Simulation summary

Calculations on a neutral native La interstitial in LaTiO₃ [P1̄] (supercell size: 30 atoms, reference: pure elements) with r2SCAN+SOC (remark: doubtful: it includes the strain energy of another functional's geometry) yield a defect formation enthalpy ΔHf of 1.0 eV.